Compound	Symmetry	Theory	Remark	Formation energy [eV/atom]
MgNbRuAl	F-43m	r2SCAN	-	-0.37
KAlTe2	P42/m	PBEsol+D3	doubtful: it includes the strain energy of another functional's geometry	-0.65